Calculations on TaSnSe2 (P-6m2) with PET-MAD-S 1.6 (machine-learned potential) yield an atomic volume of 23.8 Å^3/atom.